V2SiO4 in Pmma
functional: r2SCAN+U
shear modulus: 80 GPa
Young's modulus: 206 GPa

Pb₂B₂O₅ in P1, C_{O}, on the 1a site, fractional coordinates 0.9, 0.43, 0.41
functional: r2SCAN with HSE06 band edges
remark: further charges may be stable
zero phonon line (hole capture at charge +1): 2.03 eV
relaxation energy (hole capture at charge +1): 0.89 eV
mean phonon energy (hole capture at charge +1): 68 meV
emission peak if radiative (hole capture at charge +1): 1.13 eV
emission width at 300 K (hole capture at charge +1): 0.62 eV

Ba₃SbAs in P2₁/c
functional: r2SCAN+rVV10
mean Bader charge (Ba): 1.25 e
mean Bader charge (Sb): -1.88 e
mean Bader charge (As): -1.88 e

VFe₁₄Al in Cmmm
functional: DFT (r2SCAN)
mean Bader basin volume (V): 10.3 Å³
mean Bader basin volume (Fe): 12.3 Å³
mean Bader basin volume (Al): 7.8 Å³

Na₆GaF₁₂ in R-3
functional: DFT (r2SCAN)
volume: 13.0 Å³/atom

non-crystalline Si₀.₅₁Sr₀.₃₄Al₀.₁₅Ox
functional: r2SCAN+rVV10
remark: a learned potential made the glass; this method failed its lab check; its conductivities tend to be low
Allen-Feldman thermal conductivity (600 K): 0.783 W/(m K)

La₂RuGe₂ in C2/m
functional: DFT (r2SCAN)
field gradient Vzz (Ru): -3.31 ×10²¹ V/m²
field gradient's asymmetry (Ru): 0.31
quadrupole coupling size (Ru): 36.9 MHz
highest NQR line (Ru): 10.9 MHz

Fe₂TiSn in P4/mmm
functional: DFT (r2SCAN)
resistivity times mean free path along worst axis: 16.1 ×10⁻¹⁶ Ω m²
spin polarisation of current: 50 %

Ba4TiSb4 in P42/nmc, Ta on Ti's site, in the growth that favours it most
functional: r2SCAN+rVV10 with HSE06 band edges
remark: further charges may be stable
formation energy with Fermi level at valence band top (charge +1): 0.26 eV

Ca₃SbP in Cmcm
functional: r2SCAN+rVV10
electrons per atom (filled shells, Sb 5s): 1.8
band centre from the valence band top (filled shells, Sb 5s): -8.37 eV
electrons per atom (filled shells, Sb 5p): 4.9
band centre from the valence band top (filled shells, Sb 5p): -1.49 eV
electrons per atom (filled shells, P 3p): 5.0
band centre from the valence band top (filled shells, P 3p): -1.60 eV

BaGeSe2 in Pmc21
functional: r2SCAN+rVV10
field gradient Vzz (Ba): -6.34 ×10²¹ V/m²
field gradient's asymmetry (Ba): 0.06
quadrupole coupling size (Ba): 36.2 MHz
highest NQR line (Ba): 18.1 MHz
field gradient Vzz (Ge): -14.4 ×10²¹ V/m²
field gradient's asymmetry (Ge): 0.07

Mg2Au5Ge in Cmmm
functional: DFT (r2SCAN)
interband ε2 (0.5 eV): 97
interband ε2 (0.75 eV): 93
interband ε2 (1 eV): 51
interband ε2 (1.25 eV): 34
interband ε2 (1.5 eV): 28
interband ε2 (2 eV): 15

Pnma Ca2GeO4(100) on Pnma Zr3N4(100)
functional: r2SCAN+rVV10
work of separation: 1.47 J/m²
shortest distance across: 2.04 Å
interface dipole: -2.29 eV

HfZn2Si in P4/mmm
functional: hybrid DFT (HSE06)
lowest optical phonon at the zone centre (negative if imaginary): 116.4 cm⁻¹

Cs₂₄PdTh₁₂Se₃₅ in Cm
functional: HSEsol
calculated band gap with spin-orbit coupling: 2.13 eV
density: 5.53 g/cm³
energy above competing phases: 25 meV/atom

Y2OS2 in P21/c, Y vacancy, site 4e at 0.08 0.14 0.32
functional: r2SCAN with HSE06 band edges
remark: further charges may be stable
unpaired electrons (charge +3): 0.00
unpaired electrons (charge +1): 0.00
unpaired electrons (charge -2): 1
unpaired electrons (charge -3): 0.00

Ti(0001) coating on NiGe(011) (MnP structure)
functional: r2SCAN+rVV10
spacing: 1.60 Å

Sc₃O₄ in Pm-3m
functional: DFT (PBEsol)
density: 4.18 g/cm³
energy above competing phases: 173 meV/atom
states at Fermi level: 0.18 per eV per atom

Mn₂SnS₄ in Imma
functional: hybrid DFT (HSE06)
calculated least direct gap: 0.55 eV

Zn₂As₂O₇ in C2/c
functional: r2SCAN+rVV10
shear modulus: 38 GPa
Young's modulus: 98 GPa

Na₂LiGdI₆ in C2
functional: r2SCAN+rVV10
energy above hull: 8 meV/atom
cohesive energy: 3.18 eV/atom
density: 4.44 g/cm³
formation energy with spin-orbit coupling: -1.476 eV/atom

BeCd3SeTe3 in Pmm2
functional: hybrid DFT (HSE06)
calculated smallest direct gap: 1.685 eV

non-crystalline Te₀.₆₄Sb₀.₂₁Si₀.₁₅
functional: r2SCAN+rVV10
remark: a learned potential made the glass
electronic dielectric constant: 13.7
static dielectric constant: 32.3

LaCo₂In₂B in P4/mmm
functional: hybrid DFT (HSE06)
remark: doubtful; without LO-TO splitting
top optical phonon: 436 cm-1